Simulation summary

r²SCAN run on Cr₅Ir₆Rh (Immm) finished: atomisation energy per atom = 5.71 eV/atom, density of states at the Fermi level = 0.82 per eV per atom, bare Sommerfeld coefficient = 23.3 mJ/(mol K²), calculated density = 15.37 g/cm3, formation energy E_f calculated with spin–orbit coupling (SOC) = -0.242 eV/atom
r2SCAN+rVV10 run on Pd₃Ta₃Te₁₄ (P2₁/m) finished: atomisation energy per atom = 4.04 eV/atom, density of states at the Fermi level = 0.34 per eV per atom, bare Sommerfeld coefficient = 16.2 mJ/(mol K²), calculated density = 8.04 g/cm3, formation energy E_f calculated with spin–orbit coupling (SOC) = -0.366 eV/atom
r²SCAN run on MgIn8Sn2 (P4/mmm) finished: atomisation energy per atom = 2.43 eV/atom, density of states at the Fermi level = 0.44 per eV per atom, bare Sommerfeld coefficient = 11.3 mJ/(mol K²), calculated density = 6.58 g/cm3, formation energy E_f calculated with spin–orbit coupling (SOC) = 0.060 eV/atom
r²SCAN run on BaGaIn₁₁ (C2/m) finished: atomisation energy per atom = 2.54 eV/atom, density of states at the Fermi level = 0.44 per eV per atom, bare Sommerfeld coefficient = 13.5 mJ/(mol K²), calculated density = 6.82 g/cm3
r²SCAN run on Mn₅Nb₆Ru (Immm) finished: atomisation energy per atom = 5.12 eV/atom, density of states at the Fermi level = 0.32 per eV per atom, bare Sommerfeld coefficient = 9.2 mJ/(mol K²), calculated density = 8.91 g/cm3
r²SCAN run on GaIn₆Sn₂ (P-3m1) finished: atomisation energy per atom = 2.53 eV/atom, density of states at the Fermi level = 0.56 per eV per atom, bare Sommerfeld coefficient = 11.88 mJ/(mol K²), calculated density = 6.96 g/cm3, formation energy E_f calculated with spin–orbit coupling (SOC) = 0.112 eV/atom
r²SCAN run on AgIn₅Sn (C2/c) finished: atomisation energy per atom = 2.54 eV/atom, density of states at the Fermi level = 0.40 per eV per atom, bare Sommerfeld coefficient = 6.65 mJ/(mol K²), calculated density = 7.43 g/cm3, formation energy E_f calculated with spin–orbit coupling (SOC) = 0.048 eV/atom
r²SCAN run on In₅Sb (Cmmm) finished: atomisation energy per atom = 2.42 eV/atom, density of states at the Fermi level = 0.51 per eV per atom, bare Sommerfeld coefficient = 7.20 mJ/(mol K²), calculated density = 7.04 g/cm3, formation energy E_f calculated with spin–orbit coupling (SOC) = 0.001 eV/atom
r²SCAN run on Co5Ir (Cmmm) finished: atomisation energy per atom = 5.11 eV/atom, density of states at the Fermi level = 0.77 per eV per atom, bare Sommerfeld coefficient = 10.92 mJ/(mol K²), calculated density = 11.59 g/cm3, formation energy E_f calculated with spin–orbit coupling (SOC) = 0.019 eV/atom
r²SCAN run on FeIrMn₂ (I-4m2) finished: atomisation energy per atom = 4.82 eV/atom, density of states at the Fermi level = 0.41 per eV per atom, bare Sommerfeld coefficient = 3.84 mJ/(mol K²), calculated density = 11.03 g/cm3, formation energy E_f calculated with spin–orbit coupling (SOC) = -0.251 eV/atom
r²SCAN run on AlMn₃Zr₂ (P6₃/mmc) finished: atomisation energy per atom = 4.40 eV/atom, density of states at the Fermi level = 0.72 per eV per atom, bare Sommerfeld coefficient = 10.14 mJ/(mol K²), calculated density = 6.13 g/cm3
r²SCAN run on In3Ga2 (P4/mbm) finished: atomisation energy per atom = 2.51 eV/atom, density of states at the Fermi level = 0.42 per eV per atom, bare Sommerfeld coefficient = 4.95 mJ/(mol K²), calculated density = 6.88 g/cm3
r²SCAN run on Ga₂In₉Mg (P4/mmm) finished: atomisation energy per atom = 2.40 eV/atom, density of states at the Fermi level = 0.37 per eV per atom, bare Sommerfeld coefficient = 10.4 mJ/(mol K²), calculated density = 6.82 g/cm3
r²SCAN run on AlRuTaV (F-43m) finished: atomisation energy per atom = 6.19 eV/atom, density of states at the Fermi level = 0.04 per eV per atom, bare Sommerfeld coefficient = 0.36 mJ/(mol K²), calculated density = 9.95 g/cm3, formation energy E_f calculated with spin–orbit coupling (SOC) = -0.563 eV/atom
r2SCAN+rVV10 run on Bi₃Sc₄ (I-43d) finished: atomisation energy per atom = 4.27 eV/atom, density of states at the Fermi level = 0.33 per eV per atom, bare Sommerfeld coefficient = 5.53 mJ/(mol K²), calculated density = 7.67 g/cm3, formation energy E_f calculated with spin–orbit coupling (SOC) = -0.746 eV/atom
r²SCAN run on In₃Sn (Immm) finished: atomisation energy per atom = 2.54 eV/atom, density of states at the Fermi level = 0.46 per eV per atom, bare Sommerfeld coefficient = 4.36 mJ/(mol K²), calculated density = 7.18 g/cm3, formation energy E_f calculated with spin–orbit coupling (SOC) = 0.070 eV/atom
r²SCAN run on Cr₆Rh₅Ru (Immm) finished: atomisation energy per atom = 4.63 eV/atom, density of states at the Fermi level = 1.05 per eV per atom, bare Sommerfeld coefficient = 29.8 mJ/(mol K²), calculated density = 9.46 g/cm3
r²SCAN run on B₆Cr₂Mg (Immm) finished: atomisation energy per atom = 5.33 eV/atom, density of states at the Fermi level = 0.37 per eV per atom, bare Sommerfeld coefficient = 7.74 mJ/(mol K²), calculated density = 3.99 g/cm3
r²SCAN run on V5Al8 (Fmm2) finished: atomisation energy per atom = 4.31 eV/atom, density of states at the Fermi level = 0.23 per eV per atom, bare Sommerfeld coefficient = 7.2 mJ/(mol K²), calculated density = 3.98 g/cm3; vs observed: V5Al8 (I-43m): density 4.004 g/cm³ (X-ray)
r²SCAN run on Ti6Mn5Pt (Immm) finished: atomisation energy per atom = 4.47 eV/atom, density of states at the Fermi level = 0.58 per eV per atom, bare Sommerfeld coefficient = 16.4 mJ/(mol K²), calculated density = 7.62 g/cm3, formation energy E_f calculated with spin–orbit coupling (SOC) = -0.310 eV/atom
r2SCAN+rVV10 run on LaSbTe (I4/mmm) finished: atomisation energy per atom = 4.66 eV/atom, density of states at the Fermi level = 0.20 per eV per atom, bare Sommerfeld coefficient = 1.41 mJ/(mol K²), calculated density = 6.91 g/cm3, formation energy E_f calculated with spin–orbit coupling (SOC) = -1.485 eV/atom
r²SCAN run on CrMnP (P-62m) finished: atomisation energy per atom = 3.84 eV/atom, density of states at the Fermi level = 0.35 per eV per atom, bare Sommerfeld coefficient = 2.46 mJ/(mol K²), calculated density = 5.60 g/cm3
r²SCAN run on CoIn (P6/mmm) finished: atomisation energy per atom = 3.55 eV/atom, density of states at the Fermi level = 0.53 per eV per atom, bare Sommerfeld coefficient = 2.48 mJ/(mol K²), calculated density = 8.13 g/cm3
r²SCAN run on Al₂B₂Fe₃ (P2/m) finished: atomisation energy per atom = 5.09 eV/atom, density of states at the Fermi level = 0.36 per eV per atom, bare Sommerfeld coefficient = 5.95 mJ/(mol K²), calculated density = 5.84 g/cm3
r²SCAN run on GdFeB4 (Pbam) finished: atomisation energy per atom = 6.12 eV/atom, density of states at the Fermi level = 0.20 per eV per atom, bare Sommerfeld coefficient = 2.76 mJ/(mol K²), calculated density = 7.27 g/cm3
r²SCAN run on Ga₂In₆Mg (Immm) finished: atomisation energy per atom = 2.40 eV/atom, density of states at the Fermi level = 0.37 per eV per atom, bare Sommerfeld coefficient = 7.83 mJ/(mol K²), calculated density = 6.48 g/cm3
r²SCAN run on AuIn₈Sn₂ (C2/m) finished: atomisation energy per atom = 2.66 eV/atom, density of states at the Fermi level = 0.43 per eV per atom, bare Sommerfeld coefficient = 11.1 mJ/(mol K²), calculated density = 7.71 g/cm3, formation energy E_f calculated with spin–orbit coupling (SOC) = -0.015 eV/atom
r²SCAN run on In₂Sn (R-3m) finished: atomisation energy per atom = 2.66 eV/atom, density of states at the Fermi level = 0.39 per eV per atom, bare Sommerfeld coefficient = 2.76 mJ/(mol K²), calculated density = 7.12 g/cm3, formation energy E_f calculated with spin–orbit coupling (SOC) = 0.029 eV/atom
r²SCAN run on CeTh2PuS4 (P2/m) finished: atomisation energy per atom = 6.01 eV/atom, density of states at the Fermi level = 0.57 per eV per atom, bare Sommerfeld coefficient = 10.80 mJ/(mol K²), calculated density = 8.69 g/cm3, formation energy E_f calculated with spin–orbit coupling (SOC) = -2.120 eV/atom
r2SCAN+rVV10 run on AmI₅ (Cm) finished: atomisation energy per atom = 2.51 eV/atom, density of states at the Fermi level = 0.60 per eV per atom, bare Sommerfeld coefficient = 8.46 mJ/(mol K²), calculated density = 5.65 g/cm3, formation energy E_f calculated with spin–orbit coupling (SOC) = -0.864 eV/atom
r²SCAN run on IrMn₂Ru (P4/mmm) finished: atomisation energy per atom = 5.27 eV/atom, density of states at the Fermi level = 0.70 per eV per atom, bare Sommerfeld coefficient = 6.64 mJ/(mol K²), calculated density = 12.46 g/cm3, formation energy E_f calculated with spin–orbit coupling (SOC) = -0.303 eV/atom
r²SCAN run on FeMnTa (Imma) finished: atomisation energy per atom = 5.37 eV/atom, density of states at the Fermi level = 0.51 per eV per atom, bare Sommerfeld coefficient = 3.63 mJ/(mol K²), calculated density = 11.89 g/cm3, formation energy E_f calculated with spin–orbit coupling (SOC) = -0.093 eV/atom